hexagonal vanadium disilicide by r2SCAN -> conventional cell volume (Z = 3) 112.4 Å³
KYbO2 (space group No. 166) by HSE06 -> conventional cell volume (hexagonal axes, 12 atoms) 182.7 Å³
MgScPtRh (space group F-43m) by PET-MAD-S 1.6 (machine-learned potential) -> conventional cell volume 255.0 Å³, number of formula units Z 4
Zr3NbO8 (space group Pmmm) by r2SCAN -> conventional cell volume 129.8 Å³, number of atoms in the cell 12